Crystal, Symmetry, Theory, Cell volume V (9 atoms) [Å³], Volume per atom [Å³]
Pt2HgI6, P-1, r2SCAN+rVV10, 316.5, 35.17